Computed values

crystal	space group	theory	result
BaAl<sub>3</sub>Si	I4mm	r2SCAN	elastic constant (C11) 88.8 GPa; elastic constant (C12) 34.9 GPa; elastic constant (C13) 45.8 GPa; elastic constant (C33) 97.9 GPa; elastic constant (C44) 59.3 GPa; elastic constant (C66) 43.3 GPa
C<sub>24</sub>H<sub>22</sub>K<sub>2</sub>O<sub>12</sub>P<sub>4</sub>	P-1	r2SCAN+rVV10	elastic constant (C44) 5.0 GPa; elastic constant (C55) 8.8 GPa; elastic constant (C66) 14.6 GPa; elastic constant (C14) 0.3 GPa; elastic constant (C15) -6.0 GPa; elastic constant (C16) -2.2 GPa
SrAgAs	P63/mmc	r2SCAN	elastic constant (C11) 131 GPa; elastic constant (C12) 47.3 GPa; elastic constant (C13) 24.9 GPa; elastic constant (C33) 71.8 GPa; elastic constant (C44) 29.4 GPa
La<sub>3</sub>YAs<sub>4</sub>	Cmmm	r2SCAN+rVV10	elastic constant (C44) 34.8 GPa; elastic constant (C55) 73.4 GPa; elastic constant (C66) 35.0 GPa
Sr2Rh5B4	Fmmm	r2SCAN	elastic constant (C44) 74.3 GPa; elastic constant (C55) 81.0 GPa; elastic constant (C66) 76.1 GPa
MgSc4Se5	I4/m	r2SCAN	elastic constant (C16) 15.3 GPa
CaFe2SiP	I4mm	r2SCAN	elastic constant (C11) 185 GPa; elastic constant (C12) 77.3 GPa; elastic constant (C13) 65.1 GPa; elastic constant (C33) 208 GPa; elastic constant (C44) 81.9 GPa; elastic constant (C66) 82.1 GPa
Sn(IO<sub>3</sub>)<sub>4</sub>	P-1	r2SCAN+rVV10	elastic constant (C45) -6.6 GPa; elastic constant (C46) -5.5 GPa; elastic constant (C56) 11.3 GPa
CaPtGe	Imm2	r2SCAN	elastic constant (C11) 184 GPa; elastic constant (C12) 53.4 GPa; elastic constant (C13) 102 GPa; elastic constant (C22) 123 GPa; elastic constant (C23) 54.1 GPa; elastic constant (C33) 164 GPa
CaSi2B2O8	P-1	r2SCAN	elastic constant (C24) 11.0 GPa; elastic constant (C25) -1.4 GPa; elastic constant (C26) -3.1 GPa; elastic constant (C34) -56.7 GPa; elastic constant (C35) 18.9 GPa; elastic constant (C36) 17.5 GPa
CaPtBi	F-43m	r2SCAN+rVV10	elastic constant (C11) 128 GPa; elastic constant (C12) 49.3 GPa; elastic constant (C44) 24.0 GPa
C<sub>10</sub>H<sub>4</sub>N<sub>2</sub>S<sub>2</sub>	P-1	r2SCAN+rVV10	elastic constant (C45) 3.8 GPa; elastic constant (C46) -2.5 GPa; elastic constant (C56) -2.0 GPa
Mg3Pt12Zn	P4/mmm	r2SCAN	elastic constant (C11) 283 GPa; elastic constant (C12) 174 GPa; elastic constant (C13) 176 GPa; elastic constant (C33) 286 GPa; elastic constant (C44) 110 GPa; elastic constant (C66) 109 GPa
Mg<sub>13</sub>Ir	C2/m	r2SCAN	elastic constant (C44) 32.9 GPa; elastic constant (C55) 37.7 GPa; elastic constant (C66) 38.9 GPa; elastic constant (C15) -1.9 GPa; elastic constant (C25) 5.7 GPa; elastic constant (C35) -3.6 GPa
La2Ru2Al3	C2/m	r2SCAN	elastic constant (C11) 125 GPa; elastic constant (C12) 81.6 GPa; elastic constant (C13) 62.1 GPa; elastic constant (C22) 145 GPa; elastic constant (C23) 76.9 GPa; elastic constant (C33) 148 GPa
ScTiCu<sub>4</sub>Al<sub>2</sub>	I4<sub>1</sub>/amd	r2SCAN	elastic constant (C11) 183 GPa; elastic constant (C12) 108 GPa; elastic constant (C13) 110 GPa; elastic constant (C33) 179 GPa; elastic constant (C44) 96.2 GPa; elastic constant (C66) 97.4 GPa
LaAuSnTe<sub>3</sub>	P2<sub>1</sub>/m	r2SCAN+rVV10	elastic constant (C44) 17.2 GPa; elastic constant (C55) 15.9 GPa; elastic constant (C66) 41.3 GPa; elastic constant (C15) -7.3 GPa; elastic constant (C25) -3.1 GPa; elastic constant (C35) -10.7 GPa
C<sub>16</sub>H<sub>38</sub>Br<sub>2</sub>N<sub>2</sub>O<sub>2</sub>	P-1	r2SCAN+rVV10	elastic constant (C24) -1.8 GPa; elastic constant (C25) 0.0 GPa; elastic constant (C26) 0.1 GPa; elastic constant (C34) 2.6 GPa; elastic constant (C35) 2.3 GPa; elastic constant (C36) 3.0 GPa
CaPdZnSi<sub>2</sub>	I-4m2	r2SCAN	elastic constant (C11) 171 GPa; elastic constant (C12) 45.0 GPa; elastic constant (C13) 71.7 GPa; elastic constant (C33) 193 GPa; elastic constant (C44) 60.4 GPa; elastic constant (C66) 38.6 GPa
SrAg<sub>2</sub>GeSeS<sub>3</sub>	P1	r2SCAN	elastic constant (C24) -5.8 GPa; elastic constant (C25) 4.9 GPa; elastic constant (C26) -5.1 GPa; elastic constant (C34) -9.1 GPa; elastic constant (C35) 8.6 GPa; elastic constant (C36) -3.3 GPa
V<sub>4</sub>MoS<sub>8</sub>	P6<sub>3</sub>/mmc	r2SCAN	elastic constant (C11) 174 GPa; elastic constant (C12) 30.6 GPa; elastic constant (C13) 35.6 GPa; elastic constant (C33) 151 GPa; elastic constant (C44) 60.6 GPa
YCuSnS3	P21/m	r2SCAN	elastic constant (C44) 9.5 GPa; elastic constant (C55) 29.8 GPa; elastic constant (C66) 29.0 GPa; elastic constant (C15) -7.5 GPa; elastic constant (C25) 2.0 GPa; elastic constant (C35) -3.8 GPa
K<sub>3</sub>Pt<sub>2</sub>O<sub>4</sub>	Cmcm	r2SCAN	elastic constant (C11) 87.2 GPa; elastic constant (C12) 21.2 GPa; elastic constant (C13) 21.7 GPa; elastic constant (C22) 64.2 GPa; elastic constant (C23) 35.9 GPa; elastic constant (C33) 88.7 GPa
Ca3Si	Pnma	r2SCAN	elastic constant (C44) 19.7 GPa; elastic constant (C55) 23.0 GPa; elastic constant (C66) 29.0 GPa
Ba<sub>4</sub>YMo<sub>3</sub>O<sub>12</sub>	Immm	r2SCAN+U	elastic constant (C44) 79.0 GPa; elastic constant (C55) 74.6 GPa; elastic constant (C66) 71.0 GPa
C8H8OS2	P21	r2SCAN+rVV10	elastic constant (C11) 19.7 GPa; elastic constant (C12) 9.7 GPa; elastic constant (C13) 6.2 GPa; elastic constant (C22) 17.3 GPa; elastic constant (C23) 9.7 GPa; elastic constant (C33) 27.8 GPa
La<sub>2</sub>Rh<sub>2</sub>Al	Cmce	r2SCAN	elastic constant (C44) 16.8 GPa; elastic constant (C55) 12.4 GPa; elastic constant (C66) 15.0 GPa
ScRhIrIn	F-43m	r2SCAN	elastic constant (C11) 258 GPa; elastic constant (C12) 140 GPa; elastic constant (C44) 102 GPa
Na<sub>2</sub>Tl<sub>2</sub>P<sub>2</sub>S<sub>6</sub>	C2/m	r2SCAN+rVV10	elastic constant (C11) 37.8 GPa; elastic constant (C12) 15.9 GPa; elastic constant (C13) 13.9 GPa; elastic constant (C22) 46.3 GPa; elastic constant (C23) 24.2 GPa; elastic constant (C33) 53.5 GPa
YSc<sub>3</sub>C<sub>2</sub>S<sub>2</sub>	P3m1	r2SCAN	elastic constant (C11) 245 GPa; elastic constant (C12) 71.8 GPa; elastic constant (C13) 58.8 GPa; elastic constant (C33) 272 GPa; elastic constant (C44) 87.0 GPa; elastic constant (C14) -6.5 GPa
MoO<sub>2</sub>Br<sub>2</sub>	Cc	r2SCAN+rVV10	elastic constant (C46) -3.1 GPa
Sr<sub>2</sub>Pt<sub>2</sub>O<sub>7</sub>	Fd-3m	r2SCAN	elastic constant (C11) 230 GPa; elastic constant (C12) 121 GPa; elastic constant (C44) 81.9 GPa